{"compound": "Au(111)–zircon-type YVO4(110) interface", "method": "r2SCAN+rVV10 with HSE06 band edges", "n-type barrier height [eV]": 0.74}
{"compound": "P4/mmm MnPt(110) on Cmc21 Bi2SiO5(100)", "method": "r2SCAN+rVV10 with HSE06 band edges", "remark": "this method failed a lab check: a barrier's change between two metals on one substrate", "n-type barrier height [eV]": 1.94, "p-type barrier height [eV]": 1.80}
{"compound": "AuGa on GaN(000-1)", "method": "r2SCAN with HSE06 band edges", "remark": "this method failed its lab check", "n-type barrier height [eV]": 1.19, "p-type barrier height [eV]": 1.97}
{"compound": "Zr3Si2–Si(111) interface, with interfacial Be", "method": "r2SCAN with HSE06 band edges", "remark": "this method failed its lab check", "n-type barrier height [eV]": 0.25, "p-type barrier height [eV]": 0.87}
{"compound": "orthorhombic CuSbS2(001) with a hexagonal MoC(10-11) overlayer", "method": "r2SCAN+rVV10 with HSE06 band edges", "remark": "this method failed a lab check: a barrier's change between two metals on one substrate", "n-type barrier height [eV]": 0.87, "p-type barrier height [eV]": 0.77}
{"compound": "VSn2–GaAs(110) interface", "method": "r2SCAN with HSE06 band edges", "remark": "this method failed its lab check", "n-type barrier height [eV]": 0.89, "p-type barrier height [eV]": 0.34}
{"compound": "PdCoO2–AlP(110) interface", "method": "r2SCAN with HSE06 band edges", "remark": "this method failed a lab check: a barrier's change between two contacts on one III–V crystal; this method failed a lab check: a barrier's change between two nitrides or other such compounds on Si or Ge", "n-type barrier height [eV]": 0.70, "p-type barrier height [eV]": 1.56}
{"compound": "hexagonal InGaO3(0001) with a cubic Ag(111) overlayer", "method": "r2SCAN+rVV10 with HSE06 band edges", "remark": "this method failed a lab check: a barrier's change between two metals on one substrate", "n-type barrier height [eV]": -0.560, "p-type barrier height [eV]": 3.86}